{"compound": "Mn3Cr4CmO12", "space_group": "#204", "method": "r2SCAN+U", "highest O NQR frequency [MHz]": 1.06}
{"compound": "strontium magnesium antimonide SrMgSb2", "space_group": "#62", "method": "r2SCAN+rVV10", "highest Mg NQR frequency [MHz]": 0.087}